First-principles data

PBE gives NpSb (Fm3̄m) a net magnetic moment of 4.0 μB/formula unit. r²SCAN+rVV10 predicts that CoCuAl₄O₈ (F4̄3m) (remark: another spin order may be lower) has a total magnetic moment of 4.00 μB/formula unit. r²SCAN predicts that YCoHfN₃ (Pmmn) has a total spin moment of 0.00 μB per formula unit. r²SCAN+rVV10 gives CaGeF₆ (Fm3̄m) a total magnetic moment per formula unit of 0.00 μB. RPBE predicts that La₂FeAlO₆ (P4/mmm) (remark: doubtful; another spin order may be lower) has a net magnetic moment of 2.42 μB/formula unit. r²SCAN predicts that CrFe₈ (I4/mmm) has a total magnetic moment of 17.71 μB/formula unit. r²SCAN predicts that CoNiPd₄ (Amm2) (remark: another spin order may be lower) has a net magnetic moment of 4.34 μB/formula unit. r²SCAN0 gives Sr₃Nd₄O₉ (Cc) (remark: 4f moments left out) a magnetic moment per formula unit of 0.00 μB. PBEsol predicts that Na2Ho3F11 (P1) (remark: 4f moments left out) has a net moment of 0.00 μB/formula unit. r²SCAN predicts that Ta₄Nb₃Mn (P4/mmm) has a total magnetic moment of 0.00 μB/formula unit. r²SCAN predicts that Ba₂UCuO₆ (I4/m) (remark: other calculations of this phase find no net moment) has a net magnetic moment of 1.0 μB/formula unit. r²SCAN predicts that Sc₄Si (I4/m) has a total magnetic moment of 0.00 μB per formula unit. HSE06 gives CaTi2O4-type MgAl₂O₄ a total magnetic moment of 0.00 μB/formula unit. r²SCAN gives CeNiRhAs2 (P4/nmm) a magnetic moment of 0.00 μB/formula unit. r²SCAN+rVV10 gives Ba₃Bi₂ (R3̄c) a magnetic moment per formula unit of 0.00 μB. r²SCAN gives HfTaCo₂ (Fm3̄m) a total spin moment of 2.91 μB/formula unit.